BaZnAsF [P4/nmm]; HSE06; ε∞ 6.69; refractive index (RI) 2.59; n_max − n_min 0.644; sub-gap reflectivity R 0.196; high-frequency polarizability α∞ 13.4 Å³ per formula unit
Aurivillius-phase Ta2Bi2SrO9 [Cmc2_1, no. 36]; HSE06; ε∞ 4.87; refractive index (RI) 2.21; n_max − n_min 0.035; sub-gap reflectivity R 0.142; high-frequency polarizability α∞ 26.1 Å³ per formula unit; vs observed: electronic permittivity = 5.3; Ta2Bi2SrO9 (Cmc21): refractive index = 2.25 (film, at 1064 nm)
InAl2N3 [Cmc21]; r2SCANh; ε∞ 4.85; lowest optical phonon frequency ω_opt(Γ) 135 cm^-1; highest zone-centre vibrational frequency including the LO shift 858 cm^-1
vacancy-ordered double perovskite PtRb2I6; HSE06; ε∞ 4.88; refractive index (RI) 2.21; n_max − n_min 0.000; sub-gap reflectivity R 0.142; high-frequency polarizability α∞ 47.0 Å³ per formula unit
trigonal Ge3TeSe2 [P3m1, no. 156]; r2SCAN and r2SCAN+rVV10; ε∞ 29.0; phonon contribution to the static permittivity 47.5; refractive index (RI) 5.38; n_max − n_min 0.475; sub-gap reflectivity R 0.472; high-frequency polarizability α∞ 31.4 Å³ per formula unit
orthorhombic WCa2SrN4 [Pbca, no. 61]; r2SCAN; ε∞ 4.89; phonon contribution to the static permittivity 8.39; refractive index (RI) 2.21; n_max − n_min 0.038; sub-gap reflectivity R 0.142; high-frequency polarizability α∞ 18.0 Å³ per formula unit
B1 BaS; r2SCAN and r2SCAN+rVV10; ε∞ 4.41; phonon contribution to the static permittivity 8.20; refractive index (RI) 2.10; n_max − n_min 0.000; sub-gap reflectivity R 0.126; high-frequency polarizability α∞ 8.29 Å³ per formula unit; vs observed: electronic permittivity = 4.64 (rock-salt), refractive index = 2.16 (at 590 nm)
monoclinic Nb3LiO8 [P2_1/c, no. 14]; BLYP; ε∞ 5.38